Calculated properties

monoclinic Zr2NiSi2 in C2/m, monoclinic / DFT (r2SCAN) / DOS at the Fermi level 0.63 per eV per atom
olivine-type Ca2SiS4, sulfur vacancy defect (Vac(S)), 8d: 0.17, 0.54, 0.27 / hybrid DFT (HSE06) (remark: further charges may be stable) / (+2/+1) charge transition level above the VBM 1.59 eV / (+2/+1) charge transition level below the CBM 2.66 eV / (+1/0) charge transition level above the VBM 1.85 eV / (+1/0) charge transition level below the CBM 2.41 eV